Crystal & Symmetry & Theory & Distance between the nearest yttrium and ruthenium atoms [Å] & Distance between the nearest yttrium and copper atoms [Å] \\
\hline
Y3RuCu2 & P4/mmm & r2SCAN & 2.94 & 2.99 \\